DFT results

Calculations on rock-salt HfN in Fm-3m with BLYP yield a unit-cell volume (Z = 4) of 96.91 Å³.
Calculations on Nb<sub>2</sub>Ag in I4/mmm, tetragonal with PBEsol yield a unit cell volume of 103.2 Å³ and a number of formula units Z of 2.